| Formula | Method | Cell volume V (Z = 4) [Å³] | Volume per atom [Å³] |
|---|---|---|---|
| chalcopyrite copper aluminum diselenide | DFT-r2SCAN | 345.9 | 21.62 |